First-principles data

EuLaPd2Sb2 [P-3m1] / r2SCAN / magnetic moment: 1.1 μB/atom